Calculations on NiIn₂ (Fm-3m, No. 225) (-1% biaxial strain in the (001) plane) with PBEsol+DMFT yield a largest long-lived d-shell local moment in the paramagnetic state of 0.023 Bohr magnetons, a largest unscreened (instantaneous) d-shell local moment of 0.942 Bohr magnetons and a quasiparticle mass renormalization of 1.139. Calculations on Mn₂Co₃Si (Cmmm, No. 65) (+1.5% biaxial strain in the (001) plane) with PBEsol+DMFT yield a largest long-lived d-shell local moment in the paramagnetic state of 3.443 Bohr magnetons and a largest unscreened (instantaneous) d-shell local moment of 3.624 Bohr magnetons. With PBEsol+DMFT, we obtain for W2VSnS8 (Imm2) (-1.5% biaxial strain in the (010) plane) a largest long-lived d-shell local moment in the paramagnetic state of 0.952 Bohr magnetons, a largest unscreened (instantaneous) d-shell local moment of 1.941 Bohr magnetons and a quasiparticle mass renormalization of 2.094. Calculations on TiMoPt₄Ag₂ (P-4m2, No. 115) (on the lattice of TiMoCo4Ag2) with PBEsol+DMFT yield a largest long-lived d-shell local moment in the paramagnetic state of 0.861 Bohr magnetons, a largest unscreened (instantaneous) d-shell local moment of 1.961 Bohr magnetons and a quasiparticle mass renormalization of 1.359.